Crystal	Symmetry	Case	Theory	Remark	Result
Ba1 O8 P2 Th1	C2/c	-	r²SCAN+D4	-	calculated widest DOS gap near the Fermi level E_F 5.862 eV; calculated energy separation between the highest filled and lowest empty states 5.862 eV
Ga1 Na1 Np1 O5	C2/c	-	r²SCAN+U	-	Ga–O nearest-neighbor distance 1.84 Å; Np–O nearest-neighbor distance 2.03 Å; Na–O nearest-neighbor distance 2.36 Å
Cl8 Mg3 V1	R-3m	-	r²SCAN+U+rVV10	-	calculated minimum direct band gap 3.40 eV
Lu6 O12 W1	R-3	-	r²SCAN	-	number of 5d electrons per lutetium atom in filled states 1.2; occupied Lu 5d band center relative to the valence band maximum -2.83 eV; number of 4f electrons per lutetium atom in filled states 14; occupied Lu 4f band center relative to the valence band maximum -1.74 eV; number of 5d electrons per tungsten atom in filled states 3.0; occupied W 5d band center relative to the valence band maximum -4.85 eV
Bi4 In7 P1 Sb2	R3m	-	PBEsol	-	atomic volume 35.1 A^3/atom
Sr3Mg2Ag7	R-3m	-	r²SCAN	-	ħω_p 4.29 eV; rms Fermi velocity ⟨v_F²⟩^(1/2) 5.97 ×10⁵ m/s; ρλ 18.1 ×10⁻¹⁶ Ω m²; ω_p,min 3.85 eV; largest principal plasma frequency 5.06 eV; ρ × λ (best axis) 13.0 ×10⁻¹⁶ Ω m²
Y3Sc3ReTe2	P-62m	-	r²SCAN	-	DOS(E_F) (with SOC) 0.68 per eV per atom
Ag1 S1 Sb1	C2/m	at 3 GPa	PET-MAD-S 1.6+D3(BJ) (machine-learned potential)	without LO-TO splitting	top zone-centre optical mode 288 cm⁻¹
C6H21Cl3N2	P21	-	r²SCAN+rVV10	-	mass density 1.26 g/cc
As4 Be1 Ge2 Zn1	I-4	-	r²SCAN	-	largest phonon frequency in the Brillouin zone 512 cm⁻¹; highest Γ-point LO phonon wavenumber 512 cm⁻¹; DOS-weighted average phonon frequency ω_av 218 cm⁻¹; Debye temperature from the mean phonon frequency 418 K; maximum phonon gap 190 cm⁻¹; ZPE 40.5 meV atom⁻¹
La1 Ni1 P2 Sc1	P63mc	-	r²SCAN	-	ε_2 at 3 eV excluding the intraband (Drude) term 11; ε_2 at 5 eV excluding the intraband (Drude) term 10
Cu1 Rh1 Sc3	Cmcm	-	r²SCAN	-	dip position in the reflection spectrum 440 nm; dip reflectance 32 %
Cs2 Pm2 Se6 Zr1	C2/m	-	r²SCAN+rVV10	4f levels left out	calculated minimum direct band gap 2.08 eV
orthorhombic perovskite LaTmO3	-	vacancy on the Tm sublattice (V_Tm), in the growth that favours it most	r²SCAN with HSE06 band edges	further charges may be stable	defect formation enthalpy with the Fermi energy at midgap -0.19 eV
YSc2N3	Pmmn	(100) surface, 6.5 Å film	HSE06	-	surface electron affinity (EA) 1.63 eV
Ti3ZnO	Cmcm	-	phonons alone in PBEsol, at 300 K	-	electronic mean free path ℓ at T = 300 K 2.9 nm